At the r²SCAN+rVV10 level, a-In₃SbTe₂ (remark: a learned potential made the glass; its conductivities tend to be high) shows a minimum thermal conductivity κ_min at 300 K from the Cahill model of 0.30 W/m-K, a Cahill–Pohl κ_min(T → ∞) of 0.31 W/m-K, a vL of 2.69 km s⁻¹ and a transverse elastic wave velocity of 1.44 km s⁻¹.
According to r²SCAN+rVV10, a-Si–La–Al–O–N (24.4 at.% Si, 11.2 at.% La, 1.9 at.% Al, 50.6 at.% O and 11.9 at.% N) (remark: a learned potential made the glass) has a minimum thermal conductivity κ_min at 300 K from the Cahill model of 0.96 W/m-K, a Cahill–Pohl κ_min(T → ∞) of 1.1 W/m-K, a vL of 5.46 km s⁻¹ and a transverse elastic wave velocity of 2.88 km s⁻¹.
According to r²SCAN+rVV10, a-BCN:H (49 at.% B, 24 at.% C, 10 at.% N and 17 at.% H, density 2.634 g/cm³) (remark: a learned potential made the glass; the glass is under strong stress) has a minimum thermal conductivity κ_min at 300 K from the Cahill model of 2.0 W/m-K, a Cahill–Pohl κ_min(T → ∞) of 4.7 W/m-K, a vL of 13.2 km s⁻¹ and a transverse elastic wave velocity of 7.63 km s⁻¹.
According to r²SCAN+rVV10, a-GeTe (atomic ratio Ge:Te = 29:71) (remark: a learned potential made the glass; its conductivities tend to be high) has a minimum thermal conductivity κ_min at 300 K from the Cahill model of 0.24 W/m-K, a Cahill–Pohl κ_min(T → ∞) of 0.25 W/m-K, a vL of 2.23 km s⁻¹ and a transverse elastic wave velocity of 1.22 km s⁻¹.
According to r²SCAN+rVV10, a-Si:H (92 at.% Si and 8 at.% H, density 2.391 g/cm³) (remark: a learned potential made the glass) has a minimum thermal conductivity κ_min at 300 K from the Cahill model of 1.1 W/m-K, a Cahill–Pohl κ_min(T → ∞) of 1.3 W/m-K, a vL of 7.76 km s⁻¹ and a transverse elastic wave velocity of 4.36 km s⁻¹.
According to r²SCAN+rVV10, a-AsTeS (atomic ratio As:Te:S = 5:58:37) (remark: a learned potential made the glass; its conductivities tend to be high) has a minimum thermal conductivity κ_min at 300 K from the Cahill model of 0.24 W/m-K, a Cahill–Pohl κ_min(T → ∞) of 0.25 W/m-K, a vL of 2.18 km s⁻¹ and a transverse elastic wave velocity of 1.16 km s⁻¹.
According to r²SCAN+rVV10, a-Zr₂₂.₁La₁₃.₅O₆₄.₄ (remark: a learned potential made the glass) has a minimum thermal conductivity κ_min at 300 K from the Cahill model of 0.90 W/m-K, a Cahill–Pohl κ_min(T → ∞) of 1.0 W/m-K, a vL of 5.20 km s⁻¹ and a transverse elastic wave velocity of 2.71 km s⁻¹.
At the r²SCAN+rVV10 level, amorphous Si64C36 at 2.618 g/cm³ (remark: a learned potential made the glass) shows a minimum thermal conductivity κ_min at 300 K from the Cahill model of 1.4 W/m-K, a Cahill–Pohl κ_min(T → ∞) of 1.9 W/m-K, a vL of 9.05 km s⁻¹ and a transverse elastic wave velocity of 5.64 km s⁻¹.
At the r²SCAN+rVV10 level, amorphous Si68Ca32 oxynitride with 58% N (remark: a learned potential made the glass) shows a minimum thermal conductivity κ_min at 300 K from the Cahill model of 1.3 W/m-K, a Cahill–Pohl κ_min(T → ∞) of 1.7 W/m-K, a vL of 7.60 km s⁻¹ and a transverse elastic wave velocity of 4.27 km s⁻¹.
According to r²SCAN+rVV10, a-GeAsS (atomic ratio Ge:As:S = 8:12:80) (remark: a learned potential made the glass; its conductivities tend to be high) has a minimum thermal conductivity κ_min at 300 K from the Cahill model of 0.31 W/m-K, a Cahill–Pohl κ_min(T → ∞) of 0.31 W/m-K, a vL of 2.47 km s⁻¹ and a transverse elastic wave velocity of 1.29 km s⁻¹.
According to r²SCAN+rVV10, a-SiCN:H (55 at.% Si, 12 at.% C, 28 at.% N and 5 at.% H, density 2.424 g/cm³) (remark: a learned potential made the glass) has a minimum thermal conductivity κ_min at 300 K from the Cahill model of 1.3 W/m-K, a Cahill–Pohl κ_min(T → ∞) of 1.8 W/m-K, a vL of 8.52 km s⁻¹ and a transverse elastic wave velocity of 5.21 km s⁻¹.
At the r²SCAN+rVV10 level, amorphous Sb33S36Te31 (remark: a learned potential made the glass; its conductivities tend to be high) shows a minimum thermal conductivity κ_min at 300 K from the Cahill model of 0.27 W/m-K, a Cahill–Pohl κ_min(T → ∞) of 0.28 W/m-K, a vL of 2.36 km s⁻¹ and a transverse elastic wave velocity of 1.28 km s⁻¹.